Simulation summary

| formula | space group | theory | result |
|---|---|---|---|
| NaGa2PaCl8 | P2/m, monoclinic | r2SCAN+rVV10 | nearest neighbours (Pa–Cl) 2.51 Å; nearest neighbours (Ga–Cl) 2.60 Å; nearest neighbours (Na–Cl) 2.78 Å |
| Pd6AuIn | P-6m2, hexagonal | r2SCAN | plasma frequency 4.46 eV; rms Fermi velocity 3.22 ×10⁵ m/s; resistivity times mean free path 9.95 ×10⁻¹⁶ Ω m²; lowest plasma frequency 3.78 eV; highest plasma frequency 4.76 eV; resistivity times mean free path along best axis 9.44 ×10⁻¹⁶ Ω m² |
| Li3Sc3ZrSe8 | R-3m, rhombohedral | r2SCAN shifted to the HSE06 gap | computed onset above band gap 0.23 eV; onset of direct absorption at 10 per μm 2.63 eV; direct absorption at 589 nm 1.8 per μm; efficiency of an ideal solar cell 0.5 μm thick by direct absorption 22.3 % |
| ScNbCo2Sb2 | Pmn2_1, orthorhombic | r2SCAN | nearest neighbours (Nb–Co) 2.40 Å; nearest neighbours (Co–Sb) 2.52 Å; nearest neighbours (Sc–Co) 2.62 Å |